First-principles data

1. CaGeO3 perovskite (Pnma), Ca on Ge's site: HSE06 (remark: further charges may be stable) (−2/−1) thermodynamic transition level above the valence band edge 1.06 eV, (−2/−1) thermodynamic transition level below the conduction band edge 2.82 eV
2. rhombohedral Al4C3 (R-3m), N on C's site, site 6c at 0 0 0.22: DD-RSH-CAM (remark: further charges may be stable) (0/+1) thermodynamic transition level above the valence band edge 2.30 eV, donor ionization energy (0/+1) 0.02 eV
3. Tb3CuSnS7 (P63), Mg on Cu's site: r²SCAN with HSE06 band edges (remark: further charges may be stable; 4f levels left out) (−1/+1) thermodynamic transition level above the valence band edge 2.09 eV, (−1/+1) thermodynamic transition level below the conduction band edge 0.47 eV
4. zircon-type ScVO4 (I41/amd), Mg on Sc's site: r²SCAN with HSE06 band edges (−1/+1) thermodynamic transition level above the valence band edge 0.90 eV, (−1/+1) thermodynamic transition level below the conduction band edge 3.26 eV
5. LaLuO3 (Pnma), Cl on O's site, site 4c at 0.45 0.25 0.62: r²SCAN with HSE06 band edges (−1/+1) thermodynamic transition level above the valence band edge 5.64 eV, (−1/+1) thermodynamic transition level below the conduction band edge 0.73 eV
6. tetragonal tin(II) oxysulfate (P4̄2₁c, tetragonal), fluorine substitutional on oxygen (F_O), at (0.15, 0.32, 0.44) on a 8e lattice site: DD-RSH-CAM (−1/+1) thermodynamic transition level above the valence band edge 2.88 eV, (−1/+1) thermodynamic transition level below the conduction band edge 2.94 eV
7. rhombohedral HgInAsSe (R3m, rhombohedral), oxygen substitutional on arsenic (O_As): HSE06 (0/+1) thermodynamic transition level above the valence band edge 0.20 eV, donor ionization energy (0/+1) 0.00 eV
8. triclinic MgGe₂O₅ (P1̄, triclinic), magnesium-on-germanium antisite (Mg_Ge), at (0, 0, 0.5) on the 1b Wyckoff position: r²SCAN with HSE06 band edges (−2/−1) thermodynamic transition level above the valence band edge 1.63 eV, (−2/−1) thermodynamic transition level below the conduction band edge 3.03 eV